When I41/amd YSi2(001) on P42/nmc HfO2(100), fit 2 is calculated with r2SCAN+rVV10, the shortest interfacial contact distance is 1.67 Å and the interface dipole Δ is 1.82 eV.